Computed values

Ti3CoTe (titanium cobalt telluride) [P2_1/m] was studied in DFT (r2SCAN), where its magnetic moment per atom equals 0.11 Bohr magnetons per atom.